## Sr2ZnP2 (Cmc21), O on P's site, site 4a at 0 0.44 0.8, in the growth that favours it most
r2SCAN+rVV10 with HSE06 band edges results
E_f(q = +1, E_F = E_VBM): 0.62 eV
E_f(q = -1, E_F = E_VBM): 3.30 eV

## La2Cu4GeSb3 (P-4m2, tetragonal)
GGA-PBEsol results
lowest q = 0 optical phonon frequency ν_opt (minus sign if imaginary): -36.09 cm⁻¹

## SrPtAu2In (Imm2, orthorhombic)
r²SCAN results
Sr 4d contribution to N(E_F) in states per eV per Sr atom: 0.32
Pt 5d contribution to N(E_F) in states per eV per Pt atom: 0.30
Au 5d contribution to N(E_F) in states per eV per Au atom: 0.10
In 5s contribution to N(E_F) in states per eV per In atom: 0.12
In 5p contribution to N(E_F) in states per eV per In atom: 0.57

## TeO2(101) [P41212]/CuBS2(103) [I-42d] interface
r2SCAN+rVV10 with HSE06 band edges results
ΔE_v (film relative to the substrate): -1.71 eV
ΔE_c (film relative to the substrate): -0.32 eV

## Ba3Sn2P4 (P21/c, monoclinic)
r2SCAN+rVV10 results
elastic constant C11: 82.0 GPa
elastic constant C12: 29.9 GPa
elastic constant C13: 29.4 GPa
elastic constant C22: 70.5 GPa
elastic constant C23: 30.1 GPa
elastic constant C33: 60.0 GPa

## VIr4Pd3 (I4/mmm), on the lattice of VIr4Ni3
DFT-LDA results
calculated bandgap: 0.00 eV

## BiSbTe3 (P2/m)
GGA-PBEsol results
remark: doubtful: the gap is so narrow that the bands may be inverted
orientationally averaged effective hole mass (harmonic average): 0.121 m₀
measured: BiSbTe3 (R-3m): hole mass 0.14 m_e (single crystal, cyclotron mass, field normal to sample surface, p-type metallic sample, Shubnikov-de Haas oscillations)

## Cs2Na2Mg4Sb3As (I4mm)
DFT-LDA results
electron effective mass: 0.11 m₀